First-principles data

At the RPBE level, orthorhombic O6 Pb2 Sc1 Ta1 (Amm2) shows a unit cell volume of 291.6 Å³ and a number of formula units Z of 2.

According to PBEsol, tetragonal Fe4 Ni1 Pd3 (I4/mmm) has a unit cell volume of 202.1 Å³ and a number of atoms in the cell of 16.

According to SevenNet-0+D3(BJ) (machine-learned potential), monoclinic Ga2 O5 Sr1 Zn1 (C2) has a unit cell volume of 236.5 Å³ and a number of atoms in the cell of 18.

According to PET-MAD-S 1.6 (machine-learned potential), tetragonal In2 Pd1 (I4/mcm) has a unit cell volume (12 atoms) of 244.8 Å³.

At the r²SCAN level, cubic Ga1 Nb6 Pt1 (Pm-3) shows a unit cell volume (8 atoms) of 137.8 Å³.

At the r²SCAN level, monoclinic Pt3 Ti2 (C2/m) shows a unit cell volume of 153.7 Å³, a number of atoms in the cell of 10 and a volume per atom of 15.37 Å³.

According to r²SCAN, cubic Nb1 Pd1 Ta1 Ti1 (F-43m) has a unit cell volume of 264.3 Å³ and a number of atoms in the cell of 16.

At the r²SCAN level, tetragonal ordered MgHf1.5Zr0.5In3 (I4mm) shows a unit cell volume of 523.0 Å³, a number of atoms in the cell of 24 and a volume per atom of 21.79 Å³.

According to PET-OMat-S+D3(BJ) (machine-learned potential), Ga1 P1 has a unit cell volume (8 atoms) of 161.4 Å³ and a volume per atom of 20.18 Å³.

At the PET-OMAD-S (machine-learned potential) level, cubic In1 Mg1 Pt1 (F-43m) shows a unit cell volume of 250.4 Å³, a number of formula units Z of 4 and a volume per atom of 20.87 Å³.

At the PET-MAD-S 1.6+D3(BJ) (machine-learned potential) level, HfRuI6 (P-31m) shows a unit cell volume of 278.5 Å³ and a number of formula units Z of 1.

According to optB88-vdW, tetragonal Cd4 Hg1 S5 (I-4m2) has a unit cell volume of 520.8 Å³ and a number of formula units Z of 2.

At the PBE level, NbWCr2N2 (P4/nmm) shows a unit cell volume (Z = 2) of 131.9 Å³.

According to r²SCAN, trigonal Al1 Co2 Si2 (P-3m1) has a unit cell volume (10 atoms) of 120.8 Å³.

At the rVV10 level, tetragonal Ge2 Ni2 U1 (I4/mmm) shows a unit cell volume (Z = 2) of 165.9 Å³.

According to r²SCAN, rhombohedral S1 Te6 Zn7 (R-3m) has a unit cell volume (hexagonal axes, Z = 3) of 943.2 Å³.